First-principles data

HSE06 run on Li2TlAsS4 [I-42m] finished: calculated E_gap = 2.25 eV
r2SCAN+rVV10 run on Cs2AgZn2 [R-3m] finished: calculated E_gap = 0.00 eV
r2SCAN run on YAcUO6 [P-31c] finished: calculated E_gap = 2.44 eV
PBEsol+SOC run on VAg [P4/nmm], lattice fixed to that of TiAg finished: calculated E_gap = 0.00 eV
PBEsol+DMFT run on Sc3PtNi2 [P4/mmm] finished: calculated E_gap = 0.00 eV
HSE06 run on KLiTiN2 [C2/m] finished: calculated E_gap = 2.99 eV
HSE06 run on CePd2Sn2 [P21/m] finished: calculated E_gap = 0.00 eV
r2SCAN run on Sr3LaPt2 [C2/m] finished: calculated E_gap = 0.00 eV
PBEsol run on FeO (iron(II) oxide) [Cmc21], lattice fixed to that of CoO finished: calculated E_gap = 0.00 eV
HSE06 run on GaTe0.25S0.75 [P63/mmc], configurationally random alloy finished: calculated E_gap = 2.13 eV
PBEsol run on ordered AlP0.5Sb0.5 [Pmc21], uniaxially strained by +1.2% along [001] finished: calculated E_gap = 0.78 eV
HSE06 run on Sr4AuAsS2 [I4/mmm] finished: calculated E_gap = 1.80 eV
RS-DDH run on CdTe (cadmium telluride), uniaxially strained by +1.5% along [110] finished: calculated E_gap = 1.42 eV; vs experiment: unstrained CdTe (F-43m): band gap 1.4 eV (298 K, direct)
HSE06 run on Sn2(BF4)F3 [Pnma] finished: calculated E_gap = 5.41 eV
LAK run on KInS2 [C2/c], geometry: r2SCAN-rVV10 finished: calculated E_gap = 3.00 eV
M05-2X run on Cd2HgSe3 [Imm2] finished: calculated E_gap = 3.07 eV
PBEsol+SOC run on Y3Ni2MnAl3 [P-62m], -1.5% biaxial strain in the (0001) plane finished: calculated E_gap = 0.00 eV
HSE06 run on Fe2Pd8Au, (001) surface slab, approximately 12 Å thick, indexed in the ordered unit cell, with Pt on the outermost Pd sites finished: calculated E_gap = 0.00 eV
HSE06 run on Ni12Pd2Si7 [P-6] finished: calculated E_gap = 0.00 eV
LDA (VWN) run on BaAgSO [Pmmm] finished: calculated E_gap = 0.00 eV
r2SCAN+rVV10 run on BaSr3In2O6Cl2 [Pm] finished: calculated E_gap = 2.13 eV
HSE06 run on KPbYCl6 [P-31c] finished: calculated E_gap = 5.57 eV
evGW0 run on Mg5ZnO6 [C2/m] finished: calculated E_gap = 7.09 eV
HSE06 run on C14H14O3S [P-1] finished: calculated E_gap = 3.51 eV
r2SCAN run on Na2Zn3Cl8 [R-3m] finished: calculated E_gap = 4.69 eV
HSE12s run on wurtzite boron phosphide finished: calculated E_gap = 1.65 eV; vs experiment: BP (F-43m): band gap 2.02 eV
HSE06 run on Ta2MoCu6Al3 [Cmmm] finished: calculated E_gap = 0.00 eV
r2SCAN run on Tl2SnF6 [P-3m1] finished: calculated E_gap = 4.79 eV
r2SCANh run on KF [Fm-3m], on the r2SCAN structure finished: calculated E_gap = 7.90 eV; vs experiment: band gap 11.0 eV
HSE06 run on Li4Pm3TmTe8 [R-3m] (remark: 4f levels left out) finished: calculated E_gap = 1.38 eV
SCAN run on ZrNiGa [P-62m] finished: calculated E_gap = 0.00 eV
HSE06 run on TmMo2SbO9 [C2/c] (remark: 4f levels left out) finished: calculated E_gap = 4.20 eV